At the r2SCAN+rVV10 level, the neutral point defect V_Zn in ZnTe (space group F-43m) (Zn-rich) shows a formation energy of 2.51 eV.
At the r2SCAN+SOC level, the neutral point defect V_W (site 1 of 2) in TiNbW4N6 (space group Pmm2) (48-atom cell, from the pure elements) shows a formation energy of -2.01 eV.
According to PET-OMat-S (machine-learned potential), the neutral point defect V_Zn (site 2 of 5) in ordered Cd0.125Zn0.875Se0.25Te0.75 (space group Pmm2) (32-atom cell, from the pure elements) has a formation energy of 2.02 eV.
According to r2SCAN+rVV10, the neutral point defect V_Zn in Zn2GeSe4 (space group I-42m) (Zn-rich) has a formation energy of 3.49 eV.
According to r2SCAN meta-GGA, the neutral point defect V_Ra in Ra2ZnTeO6 (space group Fm-3m) (30-atom cell, from the pure elements) has a formation energy of 9.94 eV.
According to DFT-LDA, the neutral point defect V_P (site 4 of 6) in ordered In0.375Ga0.625P (space group Pmm2) (32-atom cell, from the pure elements) (remark: doubtful: it includes the strain energy of another functional's geometry) has a formation energy of 3.31 eV.
At the r2SCAN meta-GGA level, the neutral point defect V_Hf in Hf5Si4 (space group P41212) (site 4a at 0.17 0.17 0, Hf-rich) shows a formation energy of 3.08 eV.
According to r2SCAN+rVV10, the neutral point defect V_Ba in Ba3P4 (space group Fdd2) (site 8a at 0 0 0, Ba-rich) has a formation energy of 4.55 eV.